Calculated properties

| formula | symmetry | method | Poisson's ratio from the Hill-averaged bulk and shear moduli | longitudinal wave velocity of the polycrystalline aggregate [km s⁻¹] | vt (polycrystal) [km s⁻¹] | Debye temperature from elastic wave velocities [K] |
|---|---|---|---|---|---|---|
| HfSb | P213 | hybrid DFT (HSE06) | 0.270 | 4.276 | 2.402 | 284.1 |